crystal, space group, theory, lightness in the CIE L*a*b* color space, CIE 1976 a* coordinate, yellowness (b*), C* value in CIELAB color space
Ag2Ca3Zn4, #12, DFT-r2SCAN, 86, 2, -4, 4
BiSb5Sc6, #12, r²SCAN+rVV10, 72, 1, -1, 1
FeRhPtCu, F-43m, DFT-r2SCAN, 85, -2, 3, 4
L12 Ir3Ti, -, DFT-r2SCAN, 82, -1, -5, 5
CTaV3, #62, DFT-r2SCAN, 78, 1, 3, 3
HfRhZr, #123, DFT-r2SCAN, 81, -4, 5, 7
In3Lu, #221, DFT-r2SCAN, 89, -1, 3, 3
BaGa3Ni, #107, DFT-r2SCAN, 78, 3, 4, 5
AgSe, #15, DFT-r2SCAN, 80, -4, 11, 12
C2Ga2Nb3Ti, #156, DFT-r2SCAN, 74, 1, -3, 3
CoSi2Zr6, #189, DFT-r2SCAN, 78, -2, 3, 4
IrMg6Pd5, #65, DFT-r2SCAN, 83, -1, 5, 5